Simulation summary

Crystal & Space group & Theory & Result \\
\hline
LaRhSi2 & P2_1/m & r2SCAN & avg. Bader vol. (La) 21.4 Å³; avg. Bader vol. (Rh) 20.3 Å³; avg. Bader vol. (Si) 17.4 Å³ \\
Ba3MgSn2 & Ibam & r2SCAN & formation energy -0.65 eV per atom \\
Zr3Fe2Pd2As4 & Pm & HSE06 & calculated VBM–CBM gap 0.00 eV \\
LaY6Te8 & Fm-3m & r²SCAN+rVV10 & g(EF) 0.38 per eV per atom \\